Crystal, Space group, Method, Unit cell volume (Z = 1) [Å³]
InGa2Al3As6, #156, GGA-PBEsol, 284.0